{"compound": "Ba3In2As3P", "space_group": "C2", "system": "at 4 GPa", "method": "r2SCAN", "lowest optical phonon at the zone centre (negative if imaginary) [cm⁻¹]": 45.93}
{"compound": "V2WSi2", "space_group": "P4/mbm", "method": "MACE-MPA-0 (machine-learned potential)", "volume [Å³ per atom]": 13}